| compound | symmetry | theory | result |
|---|---|---|---|
| K4BaGe3O9 | C2 | r2SCAN meta-GGA | conventional cell volume (Z = 4) 1177 Å³ |
| tetragonal Ca5OSe4 | I-4m2, No. 119 | r2SCAN+D3(BJ) | conventional cell volume (Z = 2) 583.9 Å³; volume per atom 29.20 Å³ |
| orthorhombic La2Ag3Al | Fmmm, No. 69 | r2SCAN meta-GGA | conventional cell volume (48 atoms) 1177 Å³ |
| Ta2O3Cl4 | C2/m | r2SCAN+rVV10 | conventional cell volume 820.1 Å³; number of atoms in the cell 36 |
| Na3VO4 | Pnma | r2SCAN meta-GGA | conventional cell volume 395.2 Å³; number of formula units Z 4 |
| trigonal YMgRh2Ge2 | P-3m1, No. 164 | r2SCAN meta-GGA | conventional cell volume 104.6 Å³; number of atoms in the cell 6; volume per atom 17.44 Å³ |
| orthorhombic Bi4AsO4Te | Cmmm, No. 65 | r2SCAN meta-GGA | conventional cell volume 395.8 Å³; number of atoms in the cell 20; volume per atom 19.79 Å³ |
| tetragonal SrLa2InN | P4/mmm, No. 123 | HISS | conventional cell volume 138.2 Å³; number of atoms in the cell 5; volume per atom 27.65 Å³ |
| rhombohedral Au3VSSe3 | R3m, No. 160 | r2SCAN+rVV10 | conventional cell volume (hexagonal axes) 617.4 Å³; number of atoms in the cell 24 |
| orthorhombic Zn2GeO4 | Cmmm, No. 65 | GGA-PBEsol | conventional cell volume 146.3 Å³; number of formula units Z 2 |
| monoclinic Mg2C3 | C2/m, No. 12 | r2SCAN+rVV10 | conventional cell volume 107.3 Å³; number of atoms in the cell 10 |
| trigonal TiIrAl | P3m1, No. 156 | PET-OMat-S (machine-learned potential) | conventional cell volume (3 atoms) 45.98 Å³; volume per atom 15.33 Å³ |